First-principles data

crystal  symmetry  system  theory  result
P63/mmc ScAl3C3(10-10) on P63/mmc MoSe2(0001), fit 2  -  -  r2SCAN+rVV10 with HSE06 band edges  VBO (film relative to the substrate) 0.949 eV; CBO (film relative to the substrate) 0.278 eV
Rb3La2InO6  C2/m  -  r2SCAN  V_zz(La) 20.7 ×10²¹ V/m²; EFG asymmetry parameter η at the La site 0.00; magnitude of C_Q(La) 103 MHz; highest nuclear quadrupole resonance frequency of lanthanum 22.1 MHz; V_zz(In) 3.79 ×10²¹ V/m²; EFG asymmetry parameter η at the In site 0.03
Mg5Ga2 (pentamagnesium digallide)  Ibam  (110)-oriented surface, outermost layer Mg, subsurface Ga  r2SCAN  electron work function 3.76 eV
Dy3NiGaS7  P6_3  -  r2SCAN  net magnetic moment excluding 4f moments 0.00 μB per formula unit